Simulation summary

With r2SCAN+U, from the elastic constants, we obtain for rhombohedral CaCoTiP3O12 [#161] a compressional wave speed in the polycrystal of 8.12 km s⁻¹, a polycrystalline transverse sound velocity of 4.14 km s⁻¹ and a Θ_D (elastic) of 591 K.